Simulation summary

At the LDA level, AuCu3-type YIn₃ (remark: doubtful) shows an average v_F of 6.415 10⁵ m/s.
According to WC, tetragonal RhNiTi₂ (P4/mmm, No. 123) (same cell size and shape as RhNiAl₂) (remark: doubtful) has an average v_F of 3.066 10⁵ m/s.
At the PBE level, B2 PdCu (pressurized to 5 GPa) shows an average v_F of 3.829 10⁵ m/s, a direction-averaged ω_p of 5.837 eV and a product of resistivity and electron mean free path, averaged over directions of 9.170 10⁻¹⁶ Ω m².
At the r²SCAN+rVV10 level, L12 ScGa₃ (Pm3̄m, No. 221) (remark: doubtful) shows an average v_F of 6.327 10⁵ m/s.